{"formula": "Be", "sg": "P63/mmc", "xc": "vdW-DF2", "lattice constant a [Å]": 2.253, "lattice constant c [Å]": 3.539, "observed": "a = 2.285, c = 3.583 Å (hcp)"}
{"formula": "half-Heusler ErNiSb", "sg": "F-43m", "case": "conduction electrons", "xc": "HSE06 hybrid DFT", "Seebeck coefficient at 900 K (doping 1e+18 per cm³) [μV/K]": 40, "Seebeck coefficient at 900 K (doping 1e+19 per cm³) [μV/K]": -97, "Seebeck coefficient at 900 K (doping 1e+20 per cm³) [μV/K]": -290, "Seebeck coefficient at 900 K (doping 1e+21 per cm³) [μV/K]": -124}
{"formula": "ErGaPd", "sg": "Pnma", "xc": "r2SCAN meta-GGA", "absorption of a small sphere in water (400 to 700 nm) [μm²/μm³]": 24, "absorption of a small sphere in water (700 to 1350 nm) [μm²/μm³]": 5.4}
{"formula": "Ag3Zn2", "sg": "C2/m", "xc": "r2SCAN meta-GGA", "unscreened plasma energy of free electrons [eV]": 8.72, "least unscreened plasma energy over polarisations [eV]": 7.89, "plasmonic quality −ε1/ε2 at 633 nm": 3.0, "sunlight absorbed by an opaque piece [%]": 17, "daylight through a 10 nm film [%]": 39, "width of hyperbolic range [eV]": 0.00}
{"formula": "Cu3Ni4Ti2", "sg": "P-3m1", "xc": "r2SCAN meta-GGA", "interband ε2 (0.5 eV)": 105, "interband ε2 (0.75 eV)": 75, "interband ε2 (1 eV)": 36, "interband ε2 (1.25 eV)": 29, "interband ε2 (1.5 eV)": 26, "interband ε2 (2 eV)": 26}
{"formula": "AsB2N", "sg": "P-4m2", "case": "at 2.5 GPa", "xc": "HSE06 hybrid DFT", "theoretical band gap [eV]": 0.89}
{"formula": "L12 Mn3Sb", "sg": "Pm-3m", "xc": "r2SCAN meta-GGA", "absorption of a small sphere in water (400 to 700 nm) [μm²/μm³]": 15, "absorption of a small sphere in water (700 to 1350 nm) [μm²/μm³]": 6.7}
{"formula": "BaIn3Bi", "case": "(100) film, about 7 Å thick, with Pb for the outermost In", "xc": "SOGGA", "work function [eV]": 3.25}
{"formula": "SrPtP2", "sg": "Cmcm", "xc": "r2SCAN meta-GGA", "states at the Fermi level per eV per atom of its element (Sr 4d)": 0.20, "states at the Fermi level per eV per atom of its element (Pt 5d)": 0.053, "states at the Fermi level per eV per atom of its element (P 3p)": 0.15}
{"formula": "FeO6Sb2", "sg": "P42/mnm", "xc": "r2SCAN meta-GGA", "magnetic moment [μB per atom]": 0.46}
{"formula": "rhombohedral InF3(10-14) on a cubic Dy2O3(110) substrate", "xc": "r2SCAN+rVV10", "work of separation [J/m²]": 2.63, "shortest distance across [Å]": 2.09, "interface dipole [eV]": 2.86}
{"formula": "Cs2GaS4Sc", "sg": "Fddd", "xc": "r2SCAN+rVV10", "electron effective mass [electron masses]": 0.61}
{"formula": "Ag8AuMg2", "sg": "C2/m", "xc": "r2SCAN meta-GGA", "absorption of a small sphere in water (400 to 700 nm) [μm²/μm³]": 31, "absorption of a small sphere in water (700 to 1350 nm) [μm²/μm³]": 0.88}
{"formula": "Al6CoRh", "sg": "P31m", "xc": "r2SCAN meta-GGA", "formation energy [eV per atom]": -0.52}
{"formula": "Ba2S6VZr", "sg": "Fm-3m", "xc": "r2SCAN meta-GGA", "plasma frequency [eV]": 1.07, "rms Fermi velocity [×10⁵ m/s]": 1.96, "resistivity times mean free path [×10⁻¹⁶ Ω m²]": 92.4, "spin polarisation of current [%]": 77}
{"formula": "Ni2Zr3", "sg": "P4/mbm", "xc": "r2SCAN meta-GGA", "absorption of a small sphere in water (400 to 700 nm) [μm²/μm³]": 16, "absorption of a small sphere in water (700 to 1350 nm) [μm²/μm³]": 4.0}
{"formula": "trigonal CaCd2P2(0001) on a rhombohedral MoS2(0001) substrate", "xc": "r2SCAN+rVV10", "work of separation [J/m²]": 0.47, "shortest distance across [Å]": 2.87, "interface dipole [eV]": -0.62}
{"formula": "Al7Zn3", "sg": "C2/m", "xc": "r2SCAN meta-GGA", "elastic constant (C46) [GPa]": -0.1}
{"formula": "CoF3Tl", "sg": "Pm-3m", "case": "at 300 K", "xc": "r2SCAN+U", "cubic forces at classical thermal displacements percent of harmonic": 22, "four phonon percent of heat carrying phonons scattering": 21, "tunnelling percent of conductivity": 10}
{"formula": "O13P2V4", "sg": "P1", "xc": "r2SCAN+U", "volume [Å³ per atom]": 10.6}
{"formula": "Cu3ZrSe4", "sg": "P-43m", "xc": "r2SCAN meta-GGA", "elastic constant (C11) [GPa]": 66.5, "elastic constant (C12) [GPa]": 15.7, "elastic constant (C44) [GPa]": 12.0}
{"formula": "InZr5", "sg": "P-62m", "xc": "r2SCAN meta-GGA", "interband ε2 (0.5 eV)": 57, "interband ε2 (0.75 eV)": 68, "interband ε2 (1 eV)": 51, "interband ε2 (1.25 eV)": 45, "interband ε2 (1.5 eV)": 36, "interband ε2 (2 eV)": 26}
{"formula": "CdSSe2TeZn3", "sg": "P1", "xc": "GGA-PBEsol", "lowest optical phonon at the zone centre (negative if imaginary) [cm⁻¹]": 56.42}
{"formula": "S3Sc2", "sg": "P-3m1", "xc": "r2SCAN+rVV10", "energy above hull [meV/atom]": 80, "cohesive energy [eV/atom]": 5.67, "density [g/cm³]": 2.87, "observed": "S3Sc2 (Fddd): cohesive energy = 5.71 eV per atom (heats of formation), density = 2.897 g/cm³ (directly measured density)"}
{"formula": "BiIn2Zn", "sg": "R3m", "xc": "r2SCAN+rVV10", "band centre from the Fermi level (filled shells, Bi 6s) [eV]": -10.79, "electrons per atom (filled shells, Bi 6p)": 3.2, "band centre from the Fermi level (filled shells, Bi 6p) [eV]": -2.75}
{"formula": "MnPd6Zn5", "sg": "Cmmm", "xc": "r2SCAN meta-GGA", "bulk modulus [GPa]": 156}
{"formula": "HfP2S2Zr", "sg": "Imm2", "xc": "r2SCAN meta-GGA", "interband ε2 (3 eV)": 16, "interband ε2 (5 eV)": 13}
{"formula": "Cl5MoORb2", "sg": "I4mm", "case": "+2% biaxial strain in the (110) plane", "xc": "r2SCAN meta-GGA", "strain normal to the (110) plane [%]": -1.932}
{"formula": "SSe3Zn4", "sg": "P-43m", "case": "Zn 2p core-level photoemission, reference: zinc, in space group 194", "xc": "r2SCAN meta-GGA", "binding energy from the valence band top [eV]": 1021.15, "binding energy shift [eV]": -0.65, "initial state part of the shift [eV]": -1.80, "screening part of the shift [eV]": 1.15}
{"formula": "Ce3PdPt2InSn2", "sg": "Amm2", "xc": "r2SCAN meta-GGA", "quadrupole coupling size (In) [MHz]": 104, "highest NQR line (In) [MHz]": 17.3, "field gradient Vzz (Sn) [×10²¹ V/m²]": 11.0, "field gradient's asymmetry (Sn)": 0.70}
{"formula": "As2KNaZn2", "sg": "P-3m1", "case": "on the lattice of KNaZn2P2", "xc": "HSE06 hybrid DFT", "theoretical band gap [eV]": 1.51}
{"formula": "Al4Zn", "sg": "I4/m", "xc": "r2SCAN meta-GGA", "reflectance (450 nm) [%]": 89, "reflectance (550 nm) [%]": 87, "reflectance (633 nm) [%]": 83, "reflectance (650 nm) [%]": 82}